Computed values

PBEsol run on Zn6NbZr [P4/mmm, No. 123] finished: lowest zone-center optical phonon frequency (negative if imaginary) = 100.3 cm^-1, basal-plane resistivity due to electron-phonon scattering at 300 K = 25.67 μΩ cm, phonon-limited electrical resistivity ρc at 300 K = 29.92 μΩ cm, e-ph coupling constant = 0.352, 300 K electron mean free path = 6.539 nm
PBEsol run on MgCN2 [R-3m, No. 166], +2% [0001] uniaxial strain finished: lowest zone-center optical phonon frequency (negative if imaginary) = 248.5 cm^-1, basal-plane (⊥ c) lattice thermal conductivity at T = 300 K = 21.70 W m-1 K-1